DFT results

Compound, Space group, Case, Method, Remark, Result
La5Sb3, "P63/mcm, hexagonal", -, r2SCAN+rVV10, -, plasma frequency ωp 2.41 eV; root mean square (RMS) electron velocity on the Fermi surface 3.13 ×10⁵ m/s; ρλ 30.9 ×10⁻¹⁶ Ω m²; min. plasma freq. 1.86 eV; ħω_p (max) 3.25 eV; ρ0λ along the best axis 18.1 ×10⁻¹⁶ Ω m²
Ta12MoO33, C2, -, r2SCAN meta-GGA, -, shear modulus 79 GPa; tensile modulus 209 GPa
VNaTe2, "C2/m, monoclinic", -, r2SCAN+rVV10, -, shortest V–Te bond length 2.78 Å; shortest Na–Te bond length 3.17 Å
Al5Ni2Nd3, "P4/mbm, tetragonal", "double counting: fixed, bands: pbesol, kelvin: 600", "PBEsol+DMFT at 600 K with a fixed double counting, paramagnetic", 4f levels left out; 4f moments left out, charge gap of the paramagnetic DMFT solution 0.0 eV; DFT+DMFT mass enhancement factor 1.07; Sommerfeld parameter γ per f.u. in dynamical mean-field theory (DMFT) 6.8 mJ/(mol K²); largest screened local moment along one axis from paramagnetic DMFT 0.03 μB; maximum DMFT instantaneous local moment √⟨m_z²⟩ 1.00 μB
ZnAg3, "P63/mmc, hexagonal", -, r2SCAN meta-GGA, -, bulk modulus K 105 GPa
Mn2FePtNi8, Cm, "+1.6% biaxial strain in the (100) plane, other dimensions held", PET-OMat-S (machine-learned potential), -, total energy per atom referenced to zero strain 7.850 meV atom⁻¹; mean biaxial stress (tension positive) 6.437 GPa
ZnHo5Se4, "I4/m, tetragonal", -, r2SCAN meta-GGA, -, density ρ 8.47 g cm⁻³; energy relative to competing phases 0 meV atom⁻¹; DOS at the Fermi level 0.29 per eV per atom
monoclinic lanthanum tantalate, "P21/c, monoclinic", -, r2SCAN with spin–orbit coupling, -, spin splitting ΔEVB 0.00 meV; linear spin-splitting coefficient for holes 0.00 eV Å; conduction band spin-splitting energy 0.00 meV; SOC-induced spin-splitting parameter α (conduction band) 0.00 eV Å
AlGaSc6, "P4/mmm, tetragonal", -, r2SCAN meta-GGA, -, shortest Sc–Ga bond length 3.11 Å; minimum Sc–Sc interatomic distance 3.11 Å; shortest Sc–Al bond length 3.12 Å
MoAc2O6, "I41/acd, tetragonal", -, HSE06 hybrid DFT, -, B (HSE06) 91 GPa; HSE06 shear modulus G 43 GPa; E (HSE06) 112 GPa
CoP2 (cobalt diphosphide), "Pnnm, orthorhombic", -, r2SCAN+rVV10, -, formation energy from the elements -0.5 eV/atom
Ga2MgGeN4, "I-42m, tetragonal", small electron polaron, r2SCAN meta-GGA, no self-trapped carrier was found, polaron binding energy 0.00 eV
Pmn21 AgCu2PS4(110) on R-3m Sr2NBr(10-11), -, -, r2SCAN+rVV10 with HSE06 band edges, -, Ev(AgCu2PS4) - Ev(Sr2NBr) -0.422 eV; Ec(AgCu2PS4) - Ec(Sr2NBr) -0.807 eV
ZnAgCa3, "P21/m, monoclinic", -, r2SCAN meta-GGA, -, unscreened Drude plasma frequency ħω_p 3.51 eV; minimum Drude plasma frequency over polarization directions 2.88 eV; lowest plasmon energy 4.10 eV; spectral width of the transmission window above the plasmon 0.00 eV; localized surface plasmon resonance quality factor −ε1/ε2 at 633 nm 1.6; solar absorptivity of the opaque material 25 %
C8H7CoN3OS2, "P-1, triclinic", -, r2SCAN+rVV10 shifted to the HSE06 gap, -, real part of the refractive index at 589 nm with the electric field 55° off the a axis 1.72; principal index of refraction at λ = 589 nm with vibration direction 17° from c 1.81; real part of the refractive index at 589 nm with the electric field 45° off the b axis 2.08
Ag3NbO4, I-42m, -, r2SCAN meta-GGA, -, density ρ 6.113 g cm⁻³; mean nearest-neighbour (NN) spacing 2.036 Å; unit-cell parameter a 5.087 Å; lattice parameter c 10.09 Å; mean distance d_avg of the 4 nearest atoms from the Ag site 2.331 Å
RhSbS4, "C2/m, monoclinic", -, r2SCAN+rVV10, -, Vzz at the Rh nucleus 2.49 ×10²¹ V/m²; EFG asymmetry parameter η at the Rh site 0.18; Vzz at the Sb nucleus -9.43 ×10²¹ V/m²; EFG asymmetry parameter η at the Sb site 0.36; magnitude of e²qQ/h at the Sb site 124 MHz; frequency of the uppermost Sb NQR line 36.3 MHz
hexagonal AlN(11-20) on cubic Cs2SnCl6(100), -, -, r2SCAN+rVV10, -, interfacial work of separation 0.254 J m-2; minimum interfacial distance 2.49 Å; interface dipole barrier 1.66 eV
γ-lithium metaborate, -, silicon-on-boron substitution (Si(B)), r2SCAN with HSE06 band edges, -, zero-phonon line for hole capture in charge state 0 7.30 eV; relaxation energy for hole capture in charge state 0 2.95 eV; average vibrational quantum for hole capture by a center of charge 0 83 meV; lower bound on the Huang–Rhys factor S for hole capture in charge state 0 35.6; classical hole capture barrier from the configuration coordinate diagram (initial charge 0) 1.60 eV; PL band maximum ħω_max for radiative capture of a VBM hole in charge state 0 4.35 eV
Cd2HgTe2Se, "Cmc21, orthorhombic", valence-band holes, HSE06 with spin–orbit coupling, -, "Seebeck coefficient (1e+18 cm⁻³ doping, 300 K) 458 uV/K; Seebeck coefficient (1e+19 cm⁻³ doping, 300 K) 271 uV/K; Seebeck coefficient (1e+20 cm⁻³ doping, 300 K) 115 uV/K; Seebeck coefficient (1e+21 cm⁻³ doping, 300 K) 30 uV/K"
Al2Zn2Mg, "I4/mmm, tetragonal", -, r2SCAN meta-GGA, -, interband contribution to ε2 at 0.5 eV 23; interband contribution to ε2 at 0.75 eV 15; interband contribution to ε2 at 1 eV 11; interband contribution to ε2 at 1.25 eV 9.9; interband contribution to ε2 at 1.5 eV 15; interband contribution to ε2 at 2 eV 58
NiO2 (nickel dioxide), "P63mc, hexagonal", -, rVV10, -, bulk modulus K 80 GPa
Ni16Mn6Si7, "Fm-3m, cubic", -, r2SCAN meta-GGA, -, orbital-resolved DOS at EF for Mn 3d (eV⁻¹ per Mn atom) 0.41; orbital-resolved DOS at EF for Ni 3d (eV⁻¹ per Ni atom) 0.55; orbital-resolved DOS at EF for Si 3p (eV⁻¹ per Si atom) 0.35
AlHf2, "I4/mcm, tetragonal", -, r2SCAN meta-GGA, -, superconducting gap Δ 0.21 meV; relative spread of the superconducting gap 56 %; London length λL 66 nm; coherence length 220 nm; renormalized Sommerfeld coefficient γ0(1 + λep) 10 mJ/(K² mol of formula units); total density of states at EF (spin up + spin down) 0.92 per eV per atom